Crystal  Space group  Method  Result
As4Ga3In2Sb  Cm  GFN1-xTB (tight binding)  cell volume 510.3 Å³; number of formula units Z 2; volume per atom 25.52 Å³
anatase O2Ti  I4_1/amd  vdW-DF-cx  unit cell volume 136.8 Å³; number of formula units Z 4
Al2TiV  I4/mmm  r²SCAN  cell volume V (8 atoms) 120.2 Å³
SnSSe  C2/m  r²SCAN+rVV10  volume of the conventional unit cell (12 atoms) 297.2 Å³
BaLaTe2  R-3m  r²SCAN+rVV10  unit cell volume (hexagonal axes) 452.2 Å³; number of atoms in the cell 12; volume per atom 37.69 Å³
AuCa2Mg  Cmmm  HSE06  volume of the unit cell 222.3 Å³; number of atoms in the cell 8
O8Si3Ti  Pmmm  PBEsol  volume of the conventional unit cell (Z = 1) 102.4 Å³; volume per atom 8.530 Å³
Br5ClFeMg2  P3m1  rVV10  unit-cell volume 229.5 Å³; number of formula units Z 1